orthorhombic RePdP2 (space group Pmc2_1) | r2SCAN+rVV10 | unit-cell volume (8 atoms) 115.4 Å³
orthorhombic V2NiPt3Si6 (space group Fmm2) | r2SCAN | cell volume (Z = 4) 736.5 Å³ | volume per atom 15.34 Å³